DFT-PBEsol gives cubic vacancy-ordered double perovskite rubidium hexaiodotellurate a unit-cell volume of 1526 Å³, a number of atoms in the cell of 36 and a volume per atom of 42.40 Å³. DFT-PBEsol predicts that Cs2InCrI2Cl4 (I4/mmm) has a unit-cell volume of 666.7 Å³ and a number of atoms in the cell of 20. PET-MAD-S 1.6 (machine-learned potential) predicts that In5ScN6 (P31m) has a unit-cell volume of 185.1 Å³ and a number of formula units Z of 1. SevenNet-0+D3(BJ) (machine-learned potential) gives Cd3HgZn2Te6 (P3m1) a unit-cell volume (Z = 1) of 389.4 Å³. vdW-DF-cx gives TiBr2Cl2 (P2) a unit-cell volume of 270.5 Å³, a number of formula units Z of 2 and a volume per atom of 27.05 Å³. PET-MAD-S 1.6 (machine-learned potential) predicts that KTlSi (P-6m2) has a unit-cell volume (Z = 1) of 95.87 Å³ and a volume per atom of 31.96 Å³. PW91 predicts that TlBi2 (P6/mmm) has a unit-cell volume (Z = 1) of 100.2 Å³. optPBE-vdW predicts that Cu2CdGeTe2Se2 (C2) has a unit-cell volume of 434.0 Å³ and a number of atoms in the cell of 16.